Computed values

With r2SCAN, we obtain for Ge2Sb2Te5 (Cm, no. 8) a volume of the unit cell of 572.5 Å³ and a number of formula units Z of 2.
With r2SCAN, we obtain for TaMnIrTl (F-43m, no. 216) a volume of the unit cell (16 atoms) of 253.6 Å³.
With revPBE, we obtain for CdZn (P-6m2, no. 187) a volume of the unit cell of 38.67 Å³, a number of formula units Z of 1 and a volume per atom of 19.34 Å³.
With r2SCAN+rVV10, we obtain for NaLiReBr6 (P-31c, no. 163) a volume of the unit cell (18 atoms) of 485.5 Å³.
Calculations on tetragonal Fe2B with r2SCAN yield a volume of the unit cell (12 atoms) of 109.8 Å³.
With PBEsol, we obtain for Co2Cu5 (C2/m, no. 12) a volume of the unit cell of 154.6 Å³ and a number of atoms in the cell of 14.
Calculations on Al4P3N (P-43m, no. 215) with LDA yield a volume of the unit cell (8 atoms) of 135.7 Å³.
Calculations on In2AlN3 (Cmc21, no. 36) with PBE yield a volume of the unit cell of 336.6 Å³ and a number of formula units Z of 4.